| Formula | Space group | Theory | Result |
|---|---|---|---|
| Ni2TiSn | P63/mmc | r2SCAN | magnitude of the Ti quadrupole coupling constant 22.5 MHz; maximum titanium nuclear quadrupole resonance (NQR) frequency 4.83 MHz; electric field gradient V_zz at Sn 22.0 ×10²¹ V/m²; η of the EFG at Sn 0.00 |
| tetragonal NaIrAs | P4/nmm | r2SCAN | magnitude of the As quadrupole coupling constant 58.8 MHz; maximum arsenic nuclear quadrupole resonance (NQR) frequency 29.4 MHz |
| ZnAlSb2 | I-42d | r2SCAN+rVV10 | magnitude of the Al quadrupole coupling constant 0.684 MHz; maximum aluminum nuclear quadrupole resonance (NQR) frequency 0.205 MHz; electric field gradient V_zz at Sb 2.22 ×10²¹ V/m²; η of the EFG at Sb 0.56; magnitude of the Sb quadrupole coupling constant 29.2 MHz; maximum antimony nuclear quadrupole resonance (NQR) frequency 8.30 MHz |
| rhombohedral NiCu6Zn12 | R-3 | r2SCAN | magnitude of the Cu quadrupole coupling constant 14.7 MHz; maximum copper nuclear quadrupole resonance (NQR) frequency 8.36 MHz |
| cubic AuSbS | P213 | r2SCAN | magnitude of the S quadrupole coupling constant 9.42 MHz; maximum sulfur nuclear quadrupole resonance (NQR) frequency 4.71 MHz |
| VPdAl2 | P4/mmm | r2SCAN | magnitude of the Pd quadrupole coupling constant 109 MHz; maximum palladium nuclear quadrupole resonance (NQR) frequency 32.8 MHz; electric field gradient V_zz at Al -1.13 ×10²¹ V/m²; η of the EFG at Al 0.00; magnitude of the Al quadrupole coupling constant 3.99 MHz; maximum aluminum nuclear quadrupole resonance (NQR) frequency 1.20 MHz |
| monoclinic LaCuGe3 | P2/m | r2SCAN | magnitude of the Cu quadrupole coupling constant 5.19 MHz; maximum copper nuclear quadrupole resonance (NQR) frequency 2.78 MHz |
| trigonal LaSc2MgPt2 | P-3m1 | r2SCAN | magnitude of the Sc quadrupole coupling constant 15.9 MHz; maximum scandium nuclear quadrupole resonance (NQR) frequency 3.40 MHz; electric field gradient V_zz at Mg 0.29 ×10²¹ V/m²; η of the EFG at Mg 0.00; magnitude of the Mg quadrupole coupling constant 1.37 MHz; maximum magnesium nuclear quadrupole resonance (NQR) frequency 0.412 MHz |
| trigonal MgSnVCl6 | P-31c | r2SCAN+U | magnitude of the Cl quadrupole coupling constant 16.6 MHz; maximum chlorine nuclear quadrupole resonance (NQR) frequency 8.81 MHz |
| tetragonal La2NiPtC | P4/mmm | r2SCAN | magnitude of the Ni quadrupole coupling constant 24.5 MHz; maximum nickel nuclear quadrupole resonance (NQR) frequency 12.2 MHz; electric field gradient V_zz at C -2.77 ×10²¹ V/m²; η of the EFG at C 0.00 |
| tetragonal SrAu8Zn4 | I4/mmm | r2SCAN | magnitude of the Zn quadrupole coupling constant 9.55 MHz; maximum zinc nuclear quadrupole resonance (NQR) frequency 2.68 MHz |
| orthorhombic ScCoIn | Cmcm | r2SCAN | magnitude of the Co quadrupole coupling constant 24.5 MHz; maximum cobalt nuclear quadrupole resonance (NQR) frequency 5.25 MHz; electric field gradient V_zz at In -9.33 ×10²¹ V/m²; η of the EFG at In 0.38; magnitude of the In quadrupole coupling constant 174 MHz; maximum indium nuclear quadrupole resonance (NQR) frequency 28.7 MHz |
| NiCr2S4 | C2/m | r2SCAN | magnitude of the Cr quadrupole coupling constant 4.31 MHz; maximum chromium nuclear quadrupole resonance (NQR) frequency 2.17 MHz |
| tetragonal La2Au4Ga3Sb | P-4m2 | r2SCAN | magnitude of the Sb quadrupole coupling constant 141 MHz; maximum antimony nuclear quadrupole resonance (NQR) frequency 42.3 MHz |
| orthorhombic Sr2CaIr | Pnma | r2SCAN | magnitude of the Ca quadrupole coupling constant 3.81 MHz; maximum calcium nuclear quadrupole resonance (NQR) frequency 0.802 MHz |
| tetragonal SrAu4Al2 | I4/mmm | r2SCAN | magnitude of the Al quadrupole coupling constant 1.51 MHz; maximum aluminum nuclear quadrupole resonance (NQR) frequency 0.452 MHz |
| monoclinic CaCuF5 | P21/c | r2SCAN | magnitude of the Cu quadrupole coupling constant 37.3 MHz; maximum copper nuclear quadrupole resonance (NQR) frequency 18.6 MHz |
| orthorhombic RbV(HPO3)2 | Cmc21 | r2SCAN+U | magnitude of the V quadrupole coupling constant 8.88 MHz; maximum vanadium nuclear quadrupole resonance (NQR) frequency 1.74 MHz |
| rhombohedral Cs8HI4Br3 | R-3m | r2SCAN+rVV10 | magnitude of the Br quadrupole coupling constant 8.36 MHz; maximum bromine nuclear quadrupole resonance (NQR) frequency 4.48 MHz |
| monoclinic Zn2Ga4Sn | C2/m | r2SCAN | magnitude of the Ga quadrupole coupling constant 18.4 MHz; maximum gallium nuclear quadrupole resonance (NQR) frequency 9.21 MHz; electric field gradient V_zz at Sn -3.67 ×10²¹ V/m²; η of the EFG at Sn 0.90 |
| orthorhombic SrNiIn2 | Cmcm | r2SCAN | magnitude of the Ni quadrupole coupling constant 2.45 MHz; maximum nickel nuclear quadrupole resonance (NQR) frequency 1.28 MHz |
| trigonal Ti3NbIn2 | P-3m1 | r2SCAN | magnitude of the In quadrupole coupling constant 46.5 MHz; maximum indium nuclear quadrupole resonance (NQR) frequency 7.75 MHz |
| Sc2ZrCuO | P4/mmm | r2SCAN | magnitude of the Zr quadrupole coupling constant 9.50 MHz; maximum zirconium nuclear quadrupole resonance (NQR) frequency 2.85 MHz; electric field gradient V_zz at Cu 2.17 ×10²¹ V/m²; η of the EFG at Cu 0.00; magnitude of the Cu quadrupole coupling constant 11.5 MHz; maximum copper nuclear quadrupole resonance (NQR) frequency 5.76 MHz |
| hexagonal RbMnH3 | P63/mmc | r2SCAN | magnitude of the Mn quadrupole coupling constant 29.0 MHz; maximum manganese nuclear quadrupole resonance (NQR) frequency 8.69 MHz; electric field gradient V_zz at H -0.28 ×10²¹ V/m²; η of the EFG at H 0.17; magnitude of the H quadrupole coupling constant 0.019 MHz; maximum hydrogen nuclear quadrupole resonance (NQR) frequency 0.015 MHz |
| rhombohedral VCo2Ni | R-3m | r2SCAN | magnitude of the Ni quadrupole coupling constant 7.38 MHz; maximum nickel nuclear quadrupole resonance (NQR) frequency 3.70 MHz |
| tetragonal LaNb2Ge2 | I4/mmm | r2SCAN | magnitude of the Nb quadrupole coupling constant 22.3 MHz; maximum niobium nuclear quadrupole resonance (NQR) frequency 3.71 MHz; electric field gradient V_zz at Ge 8.86 ×10²¹ V/m²; η of the EFG at Ge 0.00; magnitude of the Ge quadrupole coupling constant 42.0 MHz; maximum germanium nuclear quadrupole resonance (NQR) frequency 7.00 MHz |
| triclinic C11H23Cl2NSi2Ti | P-1 | r2SCAN+rVV10 | magnitude of the Ti quadrupole coupling constant 30.3 MHz; maximum titanium nuclear quadrupole resonance (NQR) frequency 6.23 MHz |
| monoclinic TiNb3V | P21/m | r2SCAN | magnitude of the V quadrupole coupling constant 0.742 MHz; maximum vanadium nuclear quadrupole resonance (NQR) frequency 0.143 MHz |
| NbMoTe4 | C2/m | r2SCAN+rVV10 | magnitude of the Mo quadrupole coupling constant 4.11 MHz; maximum molybdenum nuclear quadrupole resonance (NQR) frequency 1.23 MHz |
| tetragonal SrTa2Nb2O6 | P4/mmm | r2SCAN | magnitude of the Ta quadrupole coupling constant 2097 MHz; maximum tantalum nuclear quadrupole resonance (NQR) frequency 449 MHz; electric field gradient V_zz at Nb -19.1 ×10²¹ V/m²; η of the EFG at Nb 0.10; magnitude of the Nb quadrupole coupling constant 148 MHz; maximum niobium nuclear quadrupole resonance (NQR) frequency 24.6 MHz |
| orthorhombic CaLa2Cu2Zn2Si4 | Immm | r2SCAN | magnitude of the La quadrupole coupling constant 25.9 MHz; maximum lanthanum nuclear quadrupole resonance (NQR) frequency 5.48 MHz; electric field gradient V_zz at Cu 5.66 ×10²¹ V/m²; η of the EFG at Cu 0.45; magnitude of the Cu quadrupole coupling constant 30.1 MHz; maximum copper nuclear quadrupole resonance (NQR) frequency 15.5 MHz |
| rhombohedral Mg4TaNb3N8 | R-3m | r2SCAN | magnitude of the Nb quadrupole coupling constant 26.6 MHz; maximum niobium nuclear quadrupole resonance (NQR) frequency 4.44 MHz |